{"formula": "CdGe2I6", "sg": "P-31m", "xc": "r²SCAN+D4", "net magnetic moment [μB/formula unit]": 0.00}
{"formula": "Hg8Pb3", "sg": "P-1", "xc": "r2SCAN", "magnetic moment [μB per formula unit]": 0.00}
{"formula": "thallium hexafluorogermanate (Tl2GeF6)", "sg": "Fm-3m", "xc": "r2SCAN", "total magnetic moment [μB/formula unit]": 0.00}
{"formula": "TaFe2Rh", "sg": "I4/mmm", "xc": "HSEsol", "remark": "doubtful: it relaxed to a cell whose proportions differ from the given one's by over 8%; another spin order may be lower", "net moment per formula unit [μB]": 5.09}
{"formula": "Li2PbGe", "sg": "Fm-3m", "xc": "r²SCAN+rVV10", "magnetic moment per formula unit [μB]": 0.00}
{"formula": "manganese metagermanate ilmenite", "xc": "r²SCAN+U", "magnetic moment per formula unit [μB]": 0.00}
{"formula": "PaNi2B2C", "sg": "I4/mmm", "xc": "r2SCAN", "magnetic moment [μB per formula unit]": 0.00}
{"formula": "Ti3Mn", "sg": "Pm-3n", "xc": "PBEsol", "total spin moment [μB per formula unit]": 0.00}
{"formula": "Mn2SiO4", "sg": "I4/mmm", "xc": "r2SCAN", "total magnetic moment [μB per formula unit]": 0.00}
{"formula": "Sc2Fe3Al9", "sg": "C2/c", "xc": "r2SCAN", "total spin moment [μB/formula unit]": 0.00}
{"formula": "CuTiS2", "sg": "R3m", "xc": "r²SCAN+rVV10", "net magnetic moment [μB/formula unit]": 0.00}
{"formula": "SrNi5", "sg": "F-43m", "xc": "r2SCAN", "magnetic moment [μB/formula unit]": 3.31}